[an optimally tuned hybrid with spin-orbit coupling] RbB5C [Pm, no. 6]: calculated band gap = 2.1 eV
[r2SCAN+rVV10, from the optical spectrum] Ti2Sn [P63/mmc, no. 194]: plasma energy of the free electrons = 1.69 eV